Calculated properties

We ran r²SCAN+rVV10 on tetragonal BeSO$_{4}$ [I$\bar{4}$] and found that its cell volume V (Z = 2) is 135.1 Å³.
We ran HSE06 on tetragonal AuAgTi [I4mm] and found that its cell volume V is 102.6 Å³ and its number of atoms in the cell is 6.
When orthorhombic ZnRuLi$_{2}$ [Pmmm] is calculated with r2SCAN, the cell volume V is 53.64 Å³ and the number of atoms in the cell is 4.
When berlinite AlPO4 [P3121] is calculated with PBE, the cell volume V is 247.0 Å³, the number of formula units Z is 3 and the volume per atom is 13.72 Å³.
We ran r2SCAN on cubic MgO$_{2}$ and found that its cell volume V (Z = 4) is 112.9 Å³.
When CuAl4 [I4/m] is calculated with MACE-MPA-0 (machine-learned potential), the cell volume V is 153.8 Å³ and the number of atoms in the cell is 10.
When cubic perovskite MgRbF$_{3}$ [Pm$\bar{3}$m] is calculated with r2SCAN, the cell volume V (Z = 1) is 66.90 Å³.
When LuMoO3 [Cmcm] is calculated with r2SCAN, the cell volume V is 748.2 Å³ and the number of formula units Z is 12.
When orthorhombic Ga$_{2}$SbAs [Cmmm] is calculated with PET-OMAD-S (machine-learned potential), the cell volume V is 431.8 Å³ and the number of formula units Z is 4.
When CoNi2Si6 [Immm] is calculated with LDA, the cell volume V (18 atoms) is 222.8 Å³.
We ran PBEsol on orthorhombic Cu$_{3}$PtTi$_{4}$ [Pmm2] and found that its cell volume V is 113.9 Å³ and its number of formula units Z is 1.
We ran r2SCAN on orthorhombic PdCa$_{2}$F$_{6}$ [Cmce] and found that its cell volume V (Z = 4) is 484.6 Å³.
We ran PBEsol on tetragonal IrRu$_{4}$V$_{5}$ [P4/mmm] and found that its cell volume V is 132.8 Å³ and its number of formula units Z is 1.
When A15-type V$_{3}$Ge is calculated with r²SCAN+rVV10, the cell volume V is 105.4 Å³ and the number of atoms in the cell is 8.
When rhombohedral Sr$_{2}$NBr [R$\bar{3}$m] is calculated with optB88-vdW, the cell volume V (hexagonal axes) is 294.4 Å³, the number of atoms in the cell is 12 and the volume per atom is 24.54 Å³.
When BaSnSi3O9 [P-6c2] is calculated with r²SCANh, the cell volume V is 388.1 Å³ and the number of atoms in the cell is 28.